First-principles data

| Compound | Symmetry | Functional | Cell volume V [Å³] | Number of formula units Z | Volume per atom [Å³] |
|---|---|---|---|---|---|
| HfSi6W2 | C222, #21 | MS2 | 252.2 | 2 | 14.01 |